First-principles data

DFT (r2SCAN) gives tetragonal Co₃ZnAl₄ [P4/mmm] a formation energy per atom of -0.39 eV/atom.